{"compound": "ScCu6Ga6", "space_group": "Immm, #71", "method": "r²SCAN", "reflectance at a wavelength of 450 nm [%]": 63, "reflectance at a wavelength of 550 nm [%]": 57, "reflectance at a wavelength of 633 nm [%]": 58, "reflectance at a wavelength of 650 nm [%]": 59}
{"compound": "Zr8Pd3Cu", "space_group": "P4/mmm", "method": "r²SCAN", "reflectance at a wavelength of 450 nm [%]": 60, "reflectance at a wavelength of 550 nm [%]": 62, "reflectance at a wavelength of 633 nm [%]": 63, "reflectance at a wavelength of 650 nm [%]": 63}
{"compound": "Cu7Ag", "space_group": "Fm-3m, #225", "method": "r²SCAN", "reflectance at a wavelength of 450 nm [%]": 58, "reflectance at a wavelength of 550 nm [%]": 67, "reflectance at a wavelength of 633 nm [%]": 72, "reflectance at a wavelength of 650 nm [%]": 75}
{"compound": "La2Pd2In", "space_group": "Immm, #71", "method": "r²SCAN", "reflectance at a wavelength of 450 nm [%]": 41, "reflectance at a wavelength of 550 nm [%]": 51, "reflectance at a wavelength of 633 nm [%]": 55, "reflectance at a wavelength of 650 nm [%]": 55}
{"compound": "Y2Ga", "space_group": "I4/mcm, #140", "method": "r²SCAN", "reflectance at a wavelength of 450 nm [%]": 38, "reflectance at a wavelength of 550 nm [%]": 38, "reflectance at a wavelength of 633 nm [%]": 43, "reflectance at a wavelength of 650 nm [%]": 45}
{"compound": "NiAuBi2", "space_group": "P-3m1, #164", "method": "r²SCAN", "reflectance at a wavelength of 450 nm [%]": 67, "reflectance at a wavelength of 550 nm [%]": 65, "reflectance at a wavelength of 633 nm [%]": 64, "reflectance at a wavelength of 650 nm [%]": 65}
{"compound": "Pt7AlSn2", "space_group": "I4/mmm, #139", "method": "r²SCAN", "reflectance at a wavelength of 450 nm [%]": 58, "reflectance at a wavelength of 550 nm [%]": 58, "reflectance at a wavelength of 633 nm [%]": 60, "reflectance at a wavelength of 650 nm [%]": 60}
{"compound": "Y3Zn2In2", "space_group": "C2/m", "method": "r²SCAN", "reflectance at a wavelength of 450 nm [%]": 36, "reflectance at a wavelength of 550 nm [%]": 43, "reflectance at a wavelength of 633 nm [%]": 53, "reflectance at a wavelength of 650 nm [%]": 54}
{"compound": "La4Au9Al13", "space_group": "P-6m2, #187", "method": "r²SCAN", "reflectance at a wavelength of 450 nm [%]": 51, "reflectance at a wavelength of 550 nm [%]": 51, "reflectance at a wavelength of 633 nm [%]": 52, "reflectance at a wavelength of 650 nm [%]": 53}
{"compound": "Ag2Zn3", "space_group": "Immm, #71", "method": "r²SCAN", "reflectance at a wavelength of 450 nm [%]": 76, "reflectance at a wavelength of 550 nm [%]": 80, "reflectance at a wavelength of 633 nm [%]": 83, "reflectance at a wavelength of 650 nm [%]": 83}
{"compound": "Hf2AgAu", "space_group": "P4mm, #99", "method": "r²SCAN", "reflectance at a wavelength of 450 nm [%]": 57, "reflectance at a wavelength of 550 nm [%]": 50, "reflectance at a wavelength of 633 nm [%]": 50, "reflectance at a wavelength of 650 nm [%]": 51}
{"compound": "BaPtGa3", "space_group": "Cmcm, #63", "method": "r²SCAN", "reflectance at a wavelength of 450 nm [%]": 45, "reflectance at a wavelength of 550 nm [%]": 55, "reflectance at a wavelength of 633 nm [%]": 63, "reflectance at a wavelength of 650 nm [%]": 64}
{"compound": "Mg2Pd8As", "space_group": "P4/mmm", "method": "r²SCAN", "reflectance at a wavelength of 450 nm [%]": 56, "reflectance at a wavelength of 550 nm [%]": 60, "reflectance at a wavelength of 633 nm [%]": 62, "reflectance at a wavelength of 650 nm [%]": 62}
{"compound": "Mg2Ru2SnGe", "space_group": "P4mm", "method": "r²SCAN", "reflectance at a wavelength of 450 nm [%]": 40, "reflectance at a wavelength of 550 nm [%]": 49, "reflectance at a wavelength of 633 nm [%]": 55, "reflectance at a wavelength of 650 nm [%]": 55}
{"compound": "Cu10Sn3", "space_group": "P6_3/m, #176", "method": "r²SCAN", "reflectance at a wavelength of 450 nm [%]": 58, "reflectance at a wavelength of 550 nm [%]": 62, "reflectance at a wavelength of 633 nm [%]": 71, "reflectance at a wavelength of 650 nm [%]": 71}
{"compound": "Sr3Zn2In", "space_group": "P4/mmm, #123", "method": "r²SCAN", "reflectance at a wavelength of 450 nm [%]": 63, "reflectance at a wavelength of 550 nm [%]": 63, "reflectance at a wavelength of 633 nm [%]": 61, "reflectance at a wavelength of 650 nm [%]": 61}